{"formula": "Cu2CdSiTe2Se2", "sg": "Fmm2", "xc": "r2SCAN+rVV10", "C44 [GPa]": 32.7, "C55 [GPa]": 32.8, "C66 [GPa]": 15.3}
{"formula": "KSnS2Cl", "sg": "Pnma", "xc": "r2SCAN meta-GGA", "magnetic moment per atom [μ_B/atom]": 0.00}
{"formula": "ordered Hf0.5Ti0.5S3", "sg": "Pm", "xc": "HSE06 + spin-orbit coupling", "Seebeck coefficient S of the undoped material in its most conductive direction at 900 K [uV/K]": -161, "S (undoped, second-best conducting axis, 900 K) [uV/K]": 474, "Seebeck coefficient S of the undoped material at 900 K along the principal axis of lowest conductivity [uV/K]": 263}
{"formula": "AcPdI", "sg": "R-3m", "xc": "r2SCAN+rVV10", "effective mass of electrons [m_e]": 1.00}
{"formula": "LiTl2AlF6", "sg": "Fm-3m", "xc": "HSE06 hybrid DFT", "heat of formation [eV/atom]": -2.82}
{"formula": "gamma-Ca2SiO4", "sg": "Pnma", "case": "interstitial O, in the growth that favours it most", "xc": "r2SCAN with HSE06 band edges", "formation energy with the Fermi level at midgap [eV]": 1.94}
{"formula": "MoO2F2", "sg": "Pmc21", "xc": "r2SCAN+rVV10 and r2SCAN", "frequency of the strongest IR mode [cm^-1]": 863, "intensity of the strongest IR band [km/mol]": 1348, "total intensity of the IR-active modes [km/mol]": 3727, "highest infrared-active longitudinal optical mode frequency [cm^-1]": 1030}
{"formula": "Sr2BiScO6", "sg": "P21/c", "case": "Sn on Bi's site", "xc": "r2SCAN with HSE06 band edges", "emission FWHM at room temperature for electron capture in charge state 0 [eV]": 0.60}
{"formula": "Ca2SnO4", "sg": "Pbam", "case": "-1.5% biaxial strain in the (001) plane", "xc": "PET-MAD-S 1.6 (machine-learned potential)", "strain energy [meV per atom]": 4.777, "avg. in-plane stress (+ = tension) [GPa]": -3.978}
{"formula": "CsTaTe3 (10-10) surface", "sg": "P63/mmc", "xc": "r2SCAN+rVV10", "surface energy per unit area [J/m2]": 0.18}
{"formula": "Mo3AlB4", "sg": "Pmmm", "xc": "r2SCAN meta-GGA", "plasma frequency ω_p [eV]": 4.44, "Fermi-surface rms average of v_F [×10⁵ m/s]": 4.87, "bulk resistivity × electron mean free path [×10⁻¹⁶ Ω m²]": 13.1, "minimum plasma frequency [eV]": 2.70, "largest principal value of ω_p [eV]": 5.50, "ρλ product along the best axis [×10⁻¹⁶ Ω m²]": 9.08}
{"formula": "Mg2TaN3", "sg": "Cmc21", "case": "n-type carriers", "xc": "r2SCAN + spin-orbit coupling", "maximum S²σ/τ at room temperature for abs(S) ≥ 100 μV/K [×10¹⁰ W/(m K² s)]": 7.4}
{"formula": "CaHf7O15", "sg": "P-1", "xc": "r2SCAN meta-GGA", "effective mass of electrons [m_e]": 6.00}
{"formula": "RhCuZnGa", "sg": "Pmmm", "xc": "r2SCAN meta-GGA", "color coordinate L*": 69, "a* (CIELAB colour)": 14, "colour coordinate b*": -1, "C* value in CIELAB color space": 14}
{"formula": "CsBi(CO3)2", "sg": "P21", "xc": "HSE06 hybrid DFT", "calculated electronic band gap [eV]": 5.58}
{"formula": "V3Al", "sg": "Pm-3n", "case": "+0.75% uniaxial strain along [110]", "xc": "DFT (PBEsol)", "frequency of the lowest Γ-point optical mode (negative values denote imaginary frequencies) [cm^-1]": 116.0}